Within r2SCAN+rVV10 with HSE06 band edges, N on Te's site in BiSbTe3 (space group P2/m) (site 2n at 0.28 0.5 0.36, in the growth that favours it most) is found to have a midgap formation energy of 2.98 eV.

Within r²SCAN, eta-W3Fe3C is found to have a density of states at the Fermi level with spin-orbit coupling of 0.69 per eV per atom and a cohesive energy Ec including the spin-orbit interaction of 6.27 eV atom⁻¹.

Within the study of doping limits (r2SCAN, against HSE06's band edges), Ca5MgO6 (space group No. 12) is found to have a p-type Fermi level limit above Ev of 0.12 eV and an n-type doping limit (E_CBM − EF) of 0.47 eV.

Within MACE-MPA-0 (machine-learned potential), Al7Sb5As2 (space group No. 160) is found to have an enthalpy of formation of -0.23 eV atom⁻¹.

Na2Ca3Si3O10 (space group No. 15) was studied in r²SCAN, where its Na phonon band center equals 199 cm-1, its Ca phonon band center equals 227 cm-1, its Si phonon band center equals 584 cm-1 and its O phonon band center equals 479 cm-1.

Within HSE06, a V_Y center in BaYAgSe3 (space group No. 63) is found to have a (0/+1) CTL above the VBM of 0.28 eV, a (0/+1) CTL below the CBM of 1.79 eV, a (-3/-2) CTL above the VBM of 0.86 eV and a (-3/-2) CTL below the CBM of 1.21 eV.

Fe2Co5Zn (space group No. 139) was studied in PBEsol+DMFT, where its largest screened d-shell local moment in the paramagnetic phase equals 2.313 μB and its largest equal-time local magnetic moment of any d shell equals 2.615 μB.

Within PET-OMat-S (machine-learned potential), RbAu3Si (space group R3m) (+0.5% biaxial strain in the (11-20) plane) is found to have a lowest zone-centre optic mode frequency (negative when imaginary) of 31.12 cm-1.

L11 PtCu was studied in r²SCAN (remark: without LO-TO splitting), where its highest-frequency Γ mode without LO–TO splitting equals 240 cm-1.

CsRbNbCl4Br2 (space group No. 119) (uniaxial [001] strain of +3%, laterally clamped) was studied in PBEsol+DMFT, where its largest screened d-shell local moment in the paramagnetic phase equals 0.925 μB and its largest equal-time local magnetic moment of any d shell equals 1.610 μB.

Within r2SCAN+rVV10, HgGa4Sb4Se (space group No. 160) is found to have an average volume per atom of 28.5 Å³ per atom.

MgZnSi2O6 (space group No. 15) was studied in r²SCAN, where its r.m.s. amplitude of vibration of magnesium parallel to the a axis at 298 K equals 0.083 Å, its RMS atomic displacement (Mg, b axis, 298 K) equals 0.083 Å, its root-mean-square displacement of magnesium along the c axis at 298 K equals 0.069 Å, its r.m.s. amplitude of vibration of zinc parallel to the a axis at 298 K equals 0.089 Å, its RMS atomic displacement (Zn, b axis, 298 K) equals 0.084 Å and its root-mean-square displacement of zinc along the c axis at 298 K equals 0.074 Å.

CaHgSn (space group P63mc) was studied in r2SCAN + SOC (remark: The undoped crystal's own electrons and holes change the coefficient by 10 μV/K or more up to 10²⁰ per cm³ at 300 K, up to 10²⁰ at 600 K and up to 10²⁰ at 900 K, and the second set's often at heavier doping and lower temperature too. Those values, of which some even have their sign reversed, hang on the overlap, and on giving electrons and holes the same relaxation time. r2SCAN can close a real gap. HSE06 gives these bands no gap), where its electrical conductivity per relaxation time σ/τ of the undoped material at 300 K equals 40 ×10¹⁸ per Ω m s, its electrical conductivity per relaxation time σ/τ of the undoped material at 600 K equals 45 ×10¹⁸ per Ω m s and its electrical conductivity per relaxation time σ/τ of the undoped material at 900 K equals 53 ×10¹⁸ per Ω m s.

Within r²SCAN, SnTe4 (space group No. 166) is found to have an RMS Fermi velocity vF,rms of 6.56 10⁵ m/s, a ħω_p,a of 2.98 eV, a plasma frequency along the b axis of 2.98 eV and a c-axis plasma energy ħω_p of 2.69 eV.

Within r²SCAN, Hf4Sn2CN (space group No. 164) is found to have a density of 11.97 g/cm^3, a signed distance to the hull of all other phases (positive above) of 34 meV atom⁻¹, a cohesion energy of 6.51 eV atom⁻¹ and a density of states at the Fermi level of 0.32 per eV per atom.

The (100) surface of Cu2IrO5 (space group No. 15) (O termination above Cu) was studied in r²SCAN, where its scalar surface stress ½ Tr f (positive if tensile) equals 3.7 N/m.

RuSbO4 (space group P21/c) (at 300 K) was studied in r²SCAN, where its lattice heat conductivity equals 41 W/m-K, its monoisotopic lattice thermal conductivity equals 42 W/m-K, its κph with boundary scattering for 100 nm grains equals 20 W/m-K, its lattice thermal diffusivity equals 15 mm²/s, its CV per unit volume equals 2.69 MJ/(m³ K) and its heat-capacity-weighted phonon–phonon linewidth in per cent of frequency equals 0.61.

Within GGA-PBEsol, V6AlGa (space group No. 115) is found to have an average volume per atom of 13.3 Å³ per atom.

Within r²SCAN, Hf5Ga2Sb (space group No. 140) is found to have a σ_abs/V for a small spherical nanoparticle in water at λ = 400–700 nm of 15 μm²/μm³ and a σ_abs/V for a small spherical nanoparticle in water at λ = 700–1350 nm of 7.3 μm²/μm³.

NaAlHfO4 (space group No. 82) (same cell size and shape as NaAlVO4) was studied in MACE-MPA-0 (machine-learned potential) (remark: without LO-TO splitting), where its highest-frequency Γ mode without LO–TO splitting equals 809 cm-1.

ScSn3 (space group Cmcm) was studied in r²SCAN, where its L* (CIELAB colour) equals 85, its a* (CIELAB colour) equals 2, its CIELAB yellow-blue coordinate b* equals 3 and its chroma in the CIE L*a*b* colour space equals 4.

Tb6Er2YSc3 (space group C2/m) was studied in r²SCAN, where its average volume per atom equals 30.4 Å³ per atom.

Within r²SCAN, Sc6MoO12 (space group No. 148) is found to have a Frohlich constant for electrons of 6.38 and a mean polar LO phonon energy of 77 meV.

Within r²SCAN, the (100) surface of Mg3IrCu (space group No. 63) (8.9 Å thick film) (remark: doubtful) is found to have a density of states N(E) averaged over approximately EF ± 0.2 eV of 0.443 states/eV per atom.